1. Ba2VO4 (Fmmm): PBEsol+DMFT electronic specific heat coefficient 33.453 mJ/(mol K²)
2. FeRuPd2Ni4B4 (Amm2): PBEsol+DMFT electronic specific heat coefficient 38.88 mJ/(mol K²)
3. K2PaUTe4 (P2/m): r2SCAN+rVV10 E_hull 9 meV/atom, cohesive energy (E_coh) 4.29 eV/atom, Fermi-level density of states 0.29 per eV per atom, γ_bare 5.44 mJ/(mol K²), density 6.14 g/cm3, energy of formation including the spin-orbit interaction -1.176 eV/atom
4. La2Cu3AgAs4 (P-4m2): r2SCAN meta-GGA E_hull 78 meV/atom, cohesive energy (E_coh) 4.11 eV/atom, Fermi-level density of states 0.13 per eV per atom, γ_bare 3.2 mJ/(mol K²), density 7.54 g/cm3
5. TiMoInC (P6_3mc): PBEsol+DMFT electronic specific heat coefficient 4.408 mJ/(mol K²)
6. LaTiSbO6 (P6_322): PBEsol, quasi-harmonic to first order, at constant pressure, with the electrons' part, if any heat capacity at constant pressure at 300 K by PBEsol 173.7 J/(mol K)
7. ZnSiAsP (Cc): r2SCAN meta-GGA CV,m at 50 K 19.2 J/(mol K), CV,m at 100 K 44.8 J/(mol K), CV,m at 200 K 74.8 J/(mol K), CV,m at 298 K 86.4 J/(mol K), CV,m at 600 K 96.0 J/(mol K), CV,m at 1000 K 98.4 J/(mol K)
8. YSc2Rh (Immm): r2SCAN meta-GGA E_hull 61 meV/atom, cohesive energy (E_coh) 4.90 eV/atom, Fermi-level density of states 0.97 per eV per atom, γ_bare 9.16 mJ/(mol K²), density 5.20 g/cm3